According to LDA, two-layer pseudowollastonite (CaSiO3) (C2/c) has a calculated widest gap in the density of states around EF of 4.665 eV and a calculated electronic gap between occupied and empty levels of 4.665 eV.
According to r2SCAN, a neutral Zn interstitial in cadmium zinc indium oxide (CdZnIn4O8) (C2/m) (supercell of 28 atoms) has a calculated widest gap in the density of states around EF of 0.276 eV and a calculated electronic gap between occupied and empty levels of 0.000 eV.
At the LDA level, a Ti-on-Se substitution (site 1 of 2) in 3R-InSe (sublattice concentration 1/14) shows a calculated widest gap in the density of states around EF of 0.379 eV and a calculated electronic gap between occupied and empty levels of 0.379 eV. In the lab, undoped InSe (rhombohedral, R3m) shows a band gap of 1.32 eV (indirect).
According to GW (G0W0 from PBE), ordered Cd0.625Zn0.375Se (Cm) has a calculated widest gap in the density of states around EF of 1.325 eV and a calculated electronic gap between occupied and empty levels of 1.325 eV.
At the HSE06 level, a neutral Sn interstitial in Pb2SnS2Se (P1) (supercell of 36 atoms) shows a calculated widest gap in the density of states around EF of 0.620 eV and a calculated electronic gap between occupied and empty levels of 0.620 eV.
According to HSE06, a Cr-on-Mo substitution in sodium molybdenum chloride (Na3MoCl6) (P-31c) (sublattice concentration 1/4) has a calculated widest gap in the density of states around EF of 2.766 eV, a calculated electronic gap between occupied and empty levels of 2.766 eV, a net μ_spin per cell of 12 Bohr magnetons and a maximum atom-resolved spin moment of 2.892 Bohr magnetons.
According to HSE06, SnGe2Si13 (P-42m) has a calculated widest gap in the density of states around EF of 0.871 eV and a calculated electronic gap between occupied and empty levels of 0.871 eV.
According to HSE06, an I-on-Se substitution (next to 2 Cu and 3 Sc) in scandium copper selenide (ScCuSe2) (P2/m) (sublattice concentration 1/16) has a calculated widest gap in the density of states around EF of 1.076 eV and a calculated electronic gap between occupied and empty levels of 0.000 eV.
At the PBE0-1/3 level, a vanadium-on-Si substitution in thortveitite-type Sc2Si2O7 (sublattice concentration 1/8) shows a calculated widest gap in the density of states around EF of 5.086 eV, a calculated electronic gap between occupied and empty levels of 5.086 eV, a net μ_spin per cell of 1 Bohr magnetons and a maximum atom-resolved spin moment of 0.795 Bohr magnetons.
At the HSE06 level, P substituting for N (site 7 of 7) in In3GaAl3N7 (Cm) (1 in 21) shows a calculated widest gap in the density of states around EF of 1.585 eV and a calculated electronic gap between occupied and empty levels of 1.585 eV.
At the HSE06+D3(BJ) level, a neutral Te-on-Br antisite defect in SbTeBr (C2/m) (supercell of 36 atoms) shows a calculated widest gap in the density of states around EF of 1.178 eV and a calculated electronic gap between occupied and empty levels of 0.000 eV.
According to HSE06, a Zn-on-Cu substitution in yttrium copper selenide (YCu3Se3) (R-3) (sublattice concentration 1/12) has a calculated widest gap in the density of states around EF of 1.865 eV and a calculated electronic gap between occupied and empty levels of 0.000 eV. In experiments on undoped YCu3Se3 (trigonal, P-3), the band gap is 0.88 eV (thermal gap from conductivity).
At the r2SCAN level, Pb substituting for As (site 1 of 2) in Rb2As2SSe3 (P1) (1 in 8) shows a calculated widest gap in the density of states around EF of 1.392 eV and a calculated electronic gap between occupied and empty levels of 0.583 eV.
At the PBEsol level, a Nb-on-Ta substitution in Li-Ta-Co-Ga compound LiTaCoGa (F-43m) (sublattice concentration 1/8) shows a calculated widest gap in the density of states around EF of 1.055 eV and a calculated electronic gap between occupied and empty levels of 1.055 eV.
According to HSE06, an As-on-vanadium substitution in wakefieldite (YVO4) (sublattice concentration 1/8) has a calculated widest gap in the density of states around EF of 4.621 eV and a calculated electronic gap between occupied and empty levels of 4.621 eV. As measured, undoped YVO4 (I41/amd) has a band gap of 3.5 eV (host of activated phosphor).
At the MS-B86bl level, strontium tungsten oxide (SrWO4) (C2/c) shows a calculated widest gap in the density of states around EF of 4.732 eV and a calculated electronic gap between occupied and empty levels of 4.732 eV.
According to B3LYP, Ag3PO4 (P-1) has a calculated widest gap in the density of states around EF of 2.221 eV and a calculated electronic gap between occupied and empty levels of 2.221 eV.
According to HSE06, Te substituting for As (site 2 of 2) in Ga2AsSb (P1) (1 in 8) has a calculated widest gap in the density of states around EF of 0.544 eV and a calculated electronic gap between occupied and empty levels of 0.000 eV. In experiments on undoped GaAs0.5Sb0.5 (alloy, F-43m), the band gap is 0.81 eV.
According to HSE06, an I-on-Br substitution in InSb2O4Br (P4/mmm) (sublattice concentration 1/4) has a calculated widest gap in the density of states around EF of 1.751 eV and a calculated electronic gap between occupied and empty levels of 1.751 eV.
At the optPBE-vdW level, a neutral Cu vacancy in Ba2CuF6 (Cmce) (36-atom cell) shows a calculated widest gap in the density of states around EF of 4.661 eV and a calculated electronic gap between occupied and empty levels of 0.000 eV.
At the HSE06 level, a Bi-on-Se substitution (site 1 of 4) in a sheet of HfZrS2Se2 (sublattice concentration 1/12) shows a calculated widest gap in the density of states around EF of 0.595 eV and a calculated electronic gap between occupied and empty levels of 0.000 eV.
According to r2SCAN, a neutral Cl monovacancy in rubidium scandium indium chloride (Rb2ScInCl6) (R-3) (supercell of 30 atoms) has a calculated widest gap in the density of states around EF of 2.175 eV and a calculated electronic gap between occupied and empty levels of 0.864 eV.
At the HSE06 level, a neutral Al monovacancy (site 4 of 4) in CdAl4P4Se (R3m) (supercell of 40 atoms) shows a calculated widest gap in the density of states around EF of 1.153 eV and a calculated electronic gap between occupied and empty levels of 0.000 eV.
At the r²SCAN+rVV10 level, a Te-on-Bi substitution in Rb-Mg-Bi compound RbMgBi (P4/nmm) (sublattice concentration 1/8) shows a calculated widest gap in the density of states around EF of 0.826 eV and a calculated electronic gap between occupied and empty levels of 0.000 eV.